Computed values

lead hafnium titanium oxide Pb₂HfTiO₆ (space group I4mm) by r2SCAN meta-GGA => energy above hull 26 meV/atom, cohesive energy 6.01 eV/atom, density 9.15 g/cm³, formation energy with spin-orbit coupling -2.570 eV/atom
K3MnPu2S6 (space group C2/m) by r2SCAN+rVV10 => energy above hull 17 meV/atom, cohesive energy 4.37 eV/atom, density 4.71 g/cm³, formation energy with spin-orbit coupling -1.705 eV/atom
hafnium vanadium fluoride HfV₂F₈ (space group C2/m) by r2SCAN+U => energy above hull 58 meV/atom, density 4.95 g/cm³, formation energy with spin-orbit coupling -3.436 eV/atom
thallium palladium technetium oxide TlPdTc₂O₈ (space group P1̄) by r2SCAN meta-GGA => energy above hull 42 meV/atom, cohesive energy 4.73 eV/atom, density 5.22 g/cm³, formation energy with spin-orbit coupling -1.258 eV/atom
BaEuCu₂Se₂F₂ (space group P4mm) by r2SCAN meta-GGA => energy above hull 30 meV/atom, cohesive energy 4.57 eV/atom, density 6.67 g/cm³
Rb₃Mn₂Cl₄F₃ (space group Imm2) by r2SCAN+U => energy above hull 34 meV/atom, density 3.36 g/cm³
lanthanum sesquioxide (space group R3̄c) by r2SCAN meta-GGA => energy above hull 51 meV/atom, cohesive energy 6.91 eV/atom, density 6.14 g/cm³ [measured: La2O3 (P-3m1): cohesive energy = 6.98 eV per atom (atomization enthalpy at 298 K, from measured heats, thermochemical cycle), density = 6.51 g/cm³ (approximate)]
Rb₂NaCmF₆ (space group I4/m) by r2SCAN meta-GGA => energy above hull 40 meV/atom, cohesive energy 4.61 eV/atom, density 5.09 g/cm³, net moment 7 μB per formula unit, formation energy with spin-orbit coupling -3.433 eV/atom
GdCuSnSe₂S (space group Cmcm) by r2SCAN meta-GGA => energy above hull 66 meV/atom, cohesive energy 4.29 eV/atom, density 6.38 g/cm³, formation energy with spin-orbit coupling -1.084 eV/atom
Sr4Zr3O10 (space group Pbca) by r2SCAN meta-GGA => energy above hull 5 meV/atom, cohesive energy 6.61 eV/atom, density 5.27 g/cm³
CuC₃NH₄I (space group P1̄) by r2SCAN+rVV10 => energy above hull 189 meV/atom, cohesive energy 4.40 eV/atom, density 3.30 g/cm³, formation energy with spin-orbit coupling -0.108 eV/atom
germanium(II) selenide (space group Pmmn) by r2SCAN meta-GGA => energy above hull 85 meV/atom, cohesive energy 3.36 eV/atom, density 5.30 g/cm³ [measured: GeSe (Pnma): cohesive energy = 642 kJ/mol (heats of formation); GeSe (orthorhombic, Pnma): density = 5.6 g/cm³ (298 K)]
K₂PdI₂Br₂ (space group Pmm2) by r2SCAN+rVV10 => energy above hull 64 meV/atom, cohesive energy 2.92 eV/atom, density 3.90 g/cm³, formation energy with spin-orbit coupling -1.175 eV/atom
dittmarite-type KNiPO₄·H₂O by r2SCAN+U => energy above hull 0.0 meV/atom, density 3.26 g/cm³
Fr3CaMn2F9 (space group P-3m1) by r2SCAN+U => energy above hull 9 meV/atom, density 6.27 g/cm³, formation energy with spin-orbit coupling -3.209 eV/atom
C₁₅H₁₁NO₂ (space group P1̄) by r2SCAN+rVV10 => energy above hull 185 meV/atom, cohesive energy 5.37 eV/atom, density 1.45 g/cm³
cesium praseodymium titanium sulfide CsPrTiS₄ (space group P2₁/m) by r2SCAN+rVV10 (remark: 4f levels left out) => energy above hull 11 meV/atom, density 3.68 g/cm³
Rb3Ca2NpSe6 (space group C2/m) by r2SCAN+rVV10 => energy above hull 32 meV/atom, cohesive energy 4.08 eV/atom, density 4.72 g/cm³, formation energy with spin-orbit coupling -1.746 eV/atom
NbON (space group Fdd2) by r2SCAN meta-GGA => energy above hull 71 meV/atom, cohesive energy 6.60 eV/atom, density 6.30 g/cm³
C20H17NO8S2 (space group P1) by r2SCAN+rVV10 => energy above hull 325 meV/atom, cohesive energy 4.97 eV/atom, density 1.55 g/cm³
rubidium silver copper chloride Rb₃AgCu₂Cl₈ (space group C2/m) by r2SCAN+U+rVV10 => energy above hull 54 meV/atom, density 3.34 g/cm³
antifluorite dilithium telluride (space group Fm3̄m) by r2SCAN meta-GGA => energy above hull 0.0 meV/atom, cohesive energy 3.00 eV/atom, density 3.40 g/cm³, formation energy with spin-orbit coupling -1.188 eV/atom [measured: cohesive energy = 2.97 eV per atom (heats of formation), density = 3.39 g/cm³ (fluorite, X-ray), formation enthalpy = -355.64 kJ/mol (298.15 K)]
Cu₂MnSnTe₃S (space group Cm) by r2SCAN+rVV10 => energy above hull 84 meV/atom, cohesive energy 3.54 eV/atom, density 5.62 g/cm³, formation energy with spin-orbit coupling -0.312 eV/atom
sodium thallium indium iodide NaTlIn₂I₈ (space group I4̄m2) by r2SCAN+rVV10 => energy above hull 68 meV/atom, cohesive energy 2.42 eV/atom, density 4.37 g/cm³, formation energy with spin-orbit coupling -0.691 eV/atom